Within HSE06, AlB2P2As (Imm2, no. 44) is found to have a calculated bandgap of 0.95 eV. Within HSE06, NpCa2LiSe4 (P2/m, no. 10) is found to have a calculated bandgap of 1.19 eV. CdPb2BaBr8 (P2/m, no. 10) was studied in r2SCAN+rVV10, where its calculated bandgap equals 2.92 eV. BaLa2HfO6 (R3) was studied in HSE06, where its calculated bandgap equals 5.27 eV. VSeS (P3m1, no. 156) (3:3 superlattice) was studied in PBEsol+DMFT, where its calculated bandgap equals 0.00 eV. Rh2O3 (R-3c, no. 167) was studied in HSE06, where its calculated bandgap equals 2.53 eV. In the lab, Rh2O3 (R-3c) shows a band gap of 1.4 eV (I). Within r2SCAN, K2Fe2AlGaH12 (C2) (+3% biaxial strain in the (001) plane) is found to have a calculated bandgap of 1.67 eV. Within r2SCAN+U, PuCuBa2O6 (I4/m, no. 87) is found to have a calculated bandgap of 1.07 eV. Within r2SCAN, CrTiB3 (Cmcm, no. 63) (spin-paired calculation) is found to have a calculated bandgap of 0.00 eV. Within HSE06, Tl6Br3ClF2 (C2/m) is found to have a calculated bandgap of 2.40 eV. Within HSE06, Ba5Sb2O11 (C2/c, no. 15) is found to have a calculated bandgap of 4.60 eV. CaS2C2O6H6 (R-3, no. 148) (lattice fixed to that of CaS2C2O6F6) was studied in PBEsol+D3(BJ), where its calculated bandgap equals 4.74 eV. InNiCoMn (F-43m, no. 216) was studied in HSE06, where its calculated bandgap equals 0.00 eV. Al8Mo (I4/mmm, no. 139) was studied in PBEsol+SOC, where its calculated bandgap equals 0.00 eV. Within rSCAN, Al3Pt2 (I4/mmm, no. 139) (lattice fixed to that of Co2Al3) is found to have a calculated bandgap of 0.00 eV. LiTeO3 (R3) was studied in HSE06, where its calculated bandgap equals 2.48 eV. AgGe2Te3 (Immm, no. 71) was studied in r2SCAN+rVV10, where its calculated bandgap equals 0.00 eV. Be4CuO5 (Ama2, no. 40) was studied in r2SCAN+U, where its calculated bandgap equals 1.49 eV. InSb3 (Cmcm, no. 63) was studied in r2SCAN+rVV10, where its calculated bandgap equals 0.00 eV. Within HSE06, LiCdSbF6 (P312) is found to have a calculated bandgap of 4.54 eV. Ni4Nb4TaP4 (I4/m, no. 87) was studied in r2SCAN, where its calculated bandgap equals 0.00 eV. The (010) face of Pb4SSeTe2 (C2/m, no. 12) (4.4-Å-thick slab) was studied in HSE06, where its calculated bandgap equals 2.00 eV. C8H8Cd2N16 (P2_1/c, no. 14) was studied in HSE06, where its calculated bandgap equals 2.74 eV. Within HSE06+D3, AlNaS2 (I-42d, no. 122) is found to have a calculated bandgap of 4.90 eV.